First-principles data

formula	space group	theory	result
Sr2CeO4	Pbam, #55	DFT-r2SCAN	mean Bader charge (Sr) 1.58 e; mean Bader charge (Ce) 2.29 e; mean Bader charge (O) -1.36 e
Sb2S3	P-1, #2	r2SCAN+rVV10	mean Bader charge (Sb) 1.23 e; mean Bader charge (S) -0.82 e
LaAgAl2	Cmcm, #63	DFT-r2SCAN	mean Bader charge (La) 1.47 e; mean Bader charge (Ag) -2.11 e; mean Bader charge (Al) 0.32 e
CsI5	Cmcm, #63	r2SCAN+rVV10	mean Bader charge (Cs) 0.83 e; mean Bader charge (I) -0.17 e